Calculated properties

compound; space group; method; result
BaGa₂O₄; Fd3̄m, no. 227; r²SCAN+D4; "cell volume 745.6 Å³; number of atoms in the cell 56; volume per atom 13.31 Å³"
SrPb3O4; I4mm; r²SCAN+rVV10; "unit cell volume 306.5 Å³; number of atoms in the cell 16"